Crystal, Symmetry, System, Theory, Remark, Result
γ-WO3, -, "Ta_W center, Wyckoff 4e, x = 0.03, y = 0.03, z = 0.28", r2SCAN with HSE06 band edges, -, unpaired electrons (charge +2) 1; unpaired electrons (charge +1) 0.00; unpaired electrons (charge -1) 0.00
Ag2BeSiSe4, I-4, Li_Be center, r2SCAN with HSE06 band edges, -, unpaired electrons (charge 0) 1; unpaired electrons (charge -1) 0.00
Tm3B5O12, Pmna, O_i center, r2SCAN with HSE06 band edges, -, unpaired electrons (charge +2) 0.00; unpaired electrons (charge +1) 1; unpaired electrons (charge 0) 0.00; unpaired electrons (charge -1) 1; unpaired electrons (charge -2) 0.00
RuP3, P-1, "V_P center, 2i site at (0.16, 0.78, 0.34)", r2SCAN with HSE06 band edges, further charges may be stable, unpaired electrons (charge +1) 0.00; unpaired electrons (charge 0) 1; unpaired electrons (charge -1) 2
Ca2MgO3, P-3m1, Mg_i center, r2SCAN with HSE06 band edges, further charges may be stable, unpaired electrons (charge +2) 0.00; unpaired electrons (charge +1) 1